crystal	symmetry	method	g(EF) [per eV per atom]
RhPd5Sn2	Pbam	r²SCAN	0.74
Rh2AgZn3	#123	r²SCAN	0.24